- tetragonal bismuth oxytelluride (Bi2O2Te) in No. 139: DFT (r2SCAN) lowest optical phonon frequency at Γ (imaginary shown as negative) 24.43 1/cm, average linear CTE at room temperature 21.95 10⁻⁶/K, linear thermal expansivity normal to the c-axis at room temperature 18.54 10⁻⁶/K, linear thermal expansion coefficient parallel to the c axis at room temperature 28.76 10⁻⁶/K, macroscopic Grüneisen parameter at room temperature 2.768, heat capacity at constant pressure (300 K) 120.20 J/(mol K)
- cubic MgScPtRh in No. 216: DFT (r2SCAN) lowest optical phonon frequency at Γ (imaginary shown as negative) 135.6 1/cm, average linear CTE at room temperature 10.74 10⁻⁶/K, macroscopic Grüneisen parameter at room temperature 1.919, heat capacity at constant pressure (300 K) 95.24 J/(mol K), standard entropy at 298.15 K 127.64 J/(mol K)
- monoclinic Ba2SrAl2As4 in No. 12: DFT (r2SCAN) lowest optical phonon frequency at Γ (imaginary shown as negative) 53.12 1/cm, average linear CTE at room temperature 13.91 10⁻⁶/K, macroscopic Grüneisen parameter at room temperature 1.189, heat capacity at constant pressure (300 K) 215.37 J/(mol K), standard entropy at 298.15 K 335.43 J/(mol K)
- trigonal Cu2HfP2 in No. 164: DFT-PBEsol lowest optical phonon frequency at Γ (imaginary shown as negative) 112.9 1/cm, average linear CTE at room temperature 10.94 10⁻⁶/K, macroscopic Grüneisen parameter at room temperature 1.929, heat capacity at constant pressure (300 K) 115.25 J/(mol K), standard entropy at 298.15 K 152.90 J/(mol K)
- Sr3InO in Pm-3m: DFT-PBEsol lowest optical phonon frequency at Γ (imaginary shown as negative) 83.83 1/cm, average linear CTE at room temperature 17.47 10⁻⁶/K, macroscopic Grüneisen parameter at room temperature 1.504, heat capacity at constant pressure (300 K) 125.30 J/(mol K), standard entropy at 298.15 K 209.35 J/(mol K)
- BaSO3 in P21/m: PET-OMAD-S (machine-learned potential) lowest optical phonon frequency at Γ (imaginary shown as negative) 71.20 1/cm, average linear CTE at room temperature 20.43 10⁻⁶/K, macroscopic Grüneisen parameter at room temperature 1.514, heat capacity at constant pressure (300 K) 96.80 J/(mol K), standard entropy at 298.15 K 124.50 J/(mol K)
- cubic Ba2AuAs in No. 225: DFT-PBEsol lowest optical phonon frequency at Γ (imaginary shown as negative) 55.86 1/cm, average linear CTE at room temperature 16.89 10⁻⁶/K, macroscopic Grüneisen parameter at room temperature 1.549, heat capacity at constant pressure (300 K) 100.84 J/(mol K), standard entropy at 298.15 K 209.76 J/(mol K)
- orthorhombic dialuminum tritelluride (Al2Te3) in No. 44: PET-OMAD-S (machine-learned potential) lowest optical phonon frequency at Γ (imaginary shown as negative) 36.54 1/cm, average linear CTE at room temperature 12.21 10⁻⁶/K, macroscopic Grüneisen parameter at room temperature 0.777, heat capacity at constant pressure (300 K) 116.85 J/(mol K), standard entropy at 298.15 K 191.45 J/(mol K); vs experiment: Al2Te3 (phase not stated): heat capacity 121.2 J/(mol K) (298 K)
- tetragonal Li2ZnSnS4 in No. 121: DFT-PBEsol lowest optical phonon frequency at Γ (imaginary shown as negative) 90.21 1/cm, one-third of the trace of the high-frequency dielectric tensor 5.288, average linear CTE at room temperature 8.659 10⁻⁶/K, macroscopic Grüneisen parameter at room temperature 0.664, heat capacity at constant pressure (300 K) 175.60 J/(mol K), standard entropy at 298.15 K 219.76 J/(mol K)
- TiGeO4 in Pmc21: DFT-PBEsol lowest optical phonon frequency at Γ (imaginary shown as negative) 84.92 1/cm, average linear CTE at room temperature 42.14 10⁻⁶/K, macroscopic Grüneisen parameter at room temperature 0.354, heat capacity at constant pressure (300 K) 109.02 J/(mol K), standard entropy at 298.15 K 109.68 J/(mol K)
- BaS3 in Cmcm: DFT (r2SCAN) lowest optical phonon frequency at Γ (imaginary shown as negative) 61.33 1/cm, average linear CTE at room temperature 22.36 10⁻⁶/K, macroscopic Grüneisen parameter at room temperature 1.215, heat capacity at constant pressure (300 K) 93.28 J/(mol K), standard entropy at 298.15 K 143.72 J/(mol K)
- tetragonal ordered Mg0.2Cd0.8S in No. 119: DFT-PBEsol lowest optical phonon frequency at Γ (imaginary shown as negative) 38.08 1/cm, one-third of the trace of the high-frequency dielectric tensor 5.811, average linear CTE at room temperature 2.963 10⁻⁶/K, macroscopic Grüneisen parameter at room temperature 0.346, heat capacity at constant pressure (300 K) 45.86 J/(mol K), standard entropy at 298.15 K 69.92 J/(mol K)